DFT results

| Compound | Symmetry | Theory | Remark | Magnetic moment per formula unit [μB] |
|---|---|---|---|---|
| F6 Mg1 V1 | #12 | r2SCAN+U | - | 1.00 |
| K2 Mo2 O8 Sn1 | #1 | hybrid DFT (HSE06) | - | 0.00 |
| La4O4Se3 | Amm2 | HSEsol | - | 0.00 |
| α-Fe2O3 | R-3c | r2SCAN+U+rVV10 | - | 0.00 |
| YBr | C2/m | r2SCAN+rVV10 | - | 0.29 |
| Ni13 Ti3 | #187 | DFT (r2SCAN) | - | 3.07 |
| HgTiO3 | P-1 | DFT (r2SCAN) | - | 0.00 |
| Cu1 Nb1 O3 | #2 | DFT (r2SCAN) | - | 0.00 |
| Mn3 Sn2 V3 | #187 | DFT (PBEsol) | another spin order may be lower | 3.60 |
| Cl5 F1 Mo1 Na2 | #8 | DFT (PBEsol) | another spin order may be lower | 2.00 |
| Sc1 Sr1 Tl2 | #225 | DFT (r2SCAN) | - | 0.00 |
| C2 Ge2 Mn3 Ta1 | #156 | BEEF-vdW | another spin order may be lower | 5.62 |
| Co2 Sb2 Ti1 V1 | #122 | DFT (r2SCAN) | - | 1.00 |
| Hf1 W7 | #229 | DFT (r2SCAN) | - | 0.00 |
| Ge5 La1 | #71 | DFT (r2SCAN) | - | 0.00 |
| Hg1 Ni1 Pr1 | #189 | DFT (r2SCAN) | 4f moments left out | 0.00 |
| Pr12Ni5Tl | Immm | DFT (r2SCAN) | 4f moments left out | 0.00 |
| Mg3ReH7 | P63/mmc | DFT (r2SCAN) | - | 0.00 |
| CuMnCl4 | I-4m2 | r2SCAN+U | the magnetic order is undecided | 4.00 |
| Ga3 Ni1 Y4 | #25 | DFT (r2SCAN) | - | 0.36 |
| Fe2 Mn8 V9 | #139 | DFT (r2SCAN) | - | 4.9 |
| Mo2Ni3P | P63/mmc | DFT (r2SCAN) | the magnetic order is undecided | 1.3 |
| NaPF6 | I4/m | DFT (r2SCAN) | - | 0.00 |
| Zr3Mo3SiC5 | R3m | DFT (r2SCAN) | - | 0.00 |